DFT results

r²SCAN+U predicts that orthorhombic Mn₆OF₁₁ in Amm2 has a unit-cell volume (Z = 2) of 459.0 Å³.
LDA predicts that rhombohedral SnSe₂ in R3̄m has a unit-cell volume (hexagonal axes) of 448.1 Å³ and a number of formula units Z of 6.
PBE gives monoclinic GeSi₃C₃Sn in Pm a unit-cell volume of 229.0 Å³ and a number of atoms in the cell of 16.
PET-OMAD-S (machine-learned potential) gives orthorhombic YSc₃As₃S in Amm2 a unit-cell volume of 321.2 Å³ and a number of formula units Z of 2.